Computed values

compound & space group & case & theory & remark & surface formation energy [J/m²] & expt. \\
\hline
VS$_2$ (vanadium disulfide) & P4$_2$/mnm & (100) face, 14.2 Å thick & PBE & doubtful: it includes the strain energy of another functional's geometry & 0.25 & - \\
YScGeI(0001) surface & P3m1 & - & r2SCAN & - & 0.29 & - \\
MoN (molybdenum mononitride) & P6$_3$/mmc & (10-10) face, 9.8 Å thick & PET-OMAD-S (machine-learned potential) & - & 1.81 & - \\
YZrRh2 & Fm-3m & (331) surface & r2SCAN & - & 1.45 & - \\
rock-salt indium phosphide(001) surface & Fm-3m & 8.2 Å thick & PBEsol & - & 0.52 & InP (F-43m): surface energy 0.86 J/m² ((110) face, fracture surface energy) \\
HgTe (mercury telluride) & F-43m & (110) face, 6.9 Å thick & Stillinger-Weber (force field) & - & 0.42 & - \\
chalcopyrite copper indium diselenide(110) surface & I-42d & 10.2 Å thick & PBEsol & - & 0.41 & - \\
δ-tungsten mononitride(11-20) surface & P-6m2 & 5.7 Å thick & PBE & doubtful: it includes the strain energy of another functional's geometry & 1.71 & - \\